monoclinic Ru₂Co₃ in No. 12; HSEsol (remark: another spin order may be lower); net magnetic moment per formula unit: 7.05 μB
α-sodium aluminate; r2SCAN meta-GGA; net magnetic moment per formula unit: 0.00 μB
orthorhombic ScAlP in No. 62; r²SCAN+rVV10; net magnetic moment per formula unit: 0.00 μB
tetragonal CoPd₂AuIn₂ in No. 115; HSE06 hybrid DFT (remark: another spin order may be lower); net magnetic moment per formula unit: 2.06 μB
hexagonal TbAuIn in No. 189; r2SCAN meta-GGA (remark: 4f moments left out); net magnetic moment per formula unit: 0.00 μB
RbReF6 in Fm-3m; SCAN+rVV10 (remark: another spin order may be lower); net magnetic moment per formula unit: 2.0 μB
tetragonal LiBeP in No. 129; r²SCAN+rVV10; net magnetic moment per formula unit: 0.00 μB
MnCr2O4 in Fd-3m; r²SCAN+U; net magnetic moment per formula unit: 1.00 μB
tetragonal BaAg₂O₂ in No. 141; r2SCAN meta-GGA; net magnetic moment per formula unit: 0.00 μB
trigonal Eu₂CuH₆ in No. 164; PBEsol+U+SOC (remark: another spin order may be lower); net magnetic moment per formula unit: 13.70 μB
triclinic Sc₄Al₄O₁₁ in No. 1; r²SCAN+rVV10; net magnetic moment per formula unit: 0.00 μB
hexagonal LaMn₂Li₃ in No. 191; DFT (PBE); net magnetic moment per formula unit: 0.00 μB
orthorhombic TeI₃Br in No. 71; optB86b-vdW; net magnetic moment per formula unit: 0.00 μB
delafossite CuScO2 in R-3m; PBEsol+SOC (remark: other calculations of this phase find no net moment); net magnetic moment per formula unit: 1.12 μB
monoclinic BaIrAs₂ in No. 12; r2SCAN meta-GGA; net magnetic moment per formula unit: 0.00 μB
monoclinic CrAuSe₄ in No. 10; GAM; net magnetic moment per formula unit: 0.00 μB
orthorhombic LaCo₆Ga₆ in No. 71; r2SCAN meta-GGA; net magnetic moment per formula unit: 10.24 μB
triclinic EuGe₁₅SiTe₃₁ in No. 1; r²SCAN+rVV10 (remark: the magnetic order is undecided); net magnetic moment per formula unit: 7.00 μB
SrRu2B2 in Fddd; r2SCAN meta-GGA; net magnetic moment per formula unit: 0.00 μB
CrNi2Ir2 in Immm; r2SCAN meta-GGA; net magnetic moment per formula unit: 0.00 μB
orthorhombic GdNiSi₂ in No. 63; r2SCAN meta-GGA; net magnetic moment per formula unit: 0.00 μB
orthorhombic CaMgCu₁₀ in No. 47; r2SCAN meta-GGA; net magnetic moment per formula unit: 0.00 μB
rhombohedral Ac₄Mn₃PdO₁₂ in No. 148; r²SCAN+U; net magnetic moment per formula unit: 0.00 μB
K3Mn2PaSe6 in C2/m; r²SCAN+rVV10; net magnetic moment per formula unit: 0.00 μB
monoclinic Mn₂FeTa₂O₈ in No. 15; PBE+U; net magnetic moment per formula unit: 0.00 μB
Fe2CoPt2Ni3 in Pmm2; DFT (PBE) (remark: another spin order may be lower); net magnetic moment per formula unit: 10.35 μB
Cs2CdCoO4 in I-4; r2SCAN meta-GGA; net magnetic moment per formula unit: 0.00 μB
hexagonal CaBeSi in No. 187; r2SCAN meta-GGA; net magnetic moment per formula unit: 0.00 μB
cubic Rb₃TeO₄F in No. 215; r2SCAN meta-GGA; net magnetic moment per formula unit: 0.00 μB
tetragonal LiFeHfO₄ in No. 119; PBE0; net magnetic moment per formula unit: 0.00 μB
triclinic Ti₇Nb(CO₃)₁₆ in No. 2; r²SCANh (remark: the magnetic order is undecided); net magnetic moment per formula unit: 1.00 μB
tetragonal Cs₂Zn₃S₄ in No. 132; r2SCAN meta-GGA; net magnetic moment per formula unit: 0.00 μB